formula & space group & case & method & remark & result \\
\hline
RbK2VBr6 & No. 146 & - & r2SCAN+U+rVV10 & - & Curie temperature TC 1.3 K; magnetic transition temperature (MFA) 1.7 K; Curie–Weiss θ 1.7 K; energy span of the magnon dispersion 0.84 meV; spin wave stiffness parameter Dsw 3.9 meV Å²; micromagnetic exchange constant 0.01 pJ/m \\
Pd4AuSn & C2/m & +1.5% uniaxial strain along [001] & DFT (PBEsol) & without LO-TO splitting & highest Γ-point phonon frequency 204 cm⁻¹ \\
Sr2CaBi2 & No. 72 & - & r2SCAN+rVV10 & - & Sr-site Vzz -4.11 ×10²¹ V/m²; quadrupole asymmetry parameter for strontium 0.51; Sr NQCC (absolute value) 30.3 MHz; max. NQR freq. (Sr) 4.95 MHz; Ca-site Vzz 1.89 ×10²¹ V/m²; quadrupole asymmetry parameter for calcium 0.82 \\
Sr2Ir & No. 225 & - & HSE12s+SOC & - & cell volume per atom 31.7 A^3/atom \\
CsMgBiPo3 & No. 11 & - & r2SCAN+rVV10 & - & E_above_hull 12 meV atom⁻¹; cohesive energy of the solid 2.74 eV per atom; ρ 6.57 g cm⁻³; formation energy E_f calculated with spin–orbit coupling (SOC) -0.559 eV per atom \\
IrSbTe & No. 198 & mobile electrons & r2SCAN + SOC & The undoped crystal's own electrons and holes change the coefficient by 10 μV/K or more up to 10¹⁹ per cm³ at 900 K, and the second set's often at heavier doping and lower temperature too. Those values hang on the gap, and on giving electrons and holes the same relaxation time. r2SCAN usually makes a gap too narrow. HSE06 gives these bands a gap of 1.22 eV & largest ratio of power factor to scattering time at 300 K with a thermopower of at least 100 μV/K in magnitude 3.7 ×10¹⁰ W/(m K² s) \\
MgCu3(111) & No. 221 & - & DFT (r2SCAN) & - & work function Φ 4.28 eV \\
gold trifluoride & No. 178 & - & hybrid DFT (HSE06) & - & calculated bandgap energy 3.54 eV \\
Pt8Si2B(010) & No. 12 & - & DFT (r2SCAN) & - & work function Φ 5.07 eV \\
BaLaCu2As2 & No. 164 & - & DFT (r2SCAN) & - & n(Cu 3d) per atom summed over filled states 9.7; occupied Cu 3d band center relative to the Fermi level -3.50 eV; n(As 4s) per atom summed over filled states 1.6; occupied As 4s band center relative to the Fermi level -11.31 eV; n(As 4p) per atom summed over filled states 4.3; occupied As 4p band center relative to the Fermi level -3.28 eV \\
HgPuBr6 & No. 12 & - & r2SCAN+rVV10 & - & site-resolved magnetic moment (Pu) 4.03 μ_B \\
double perovskite NiMnIn2O6 & - & - & r2SCAN+rVV10 & - & cell volume per atom 10.2 A^3/atom \\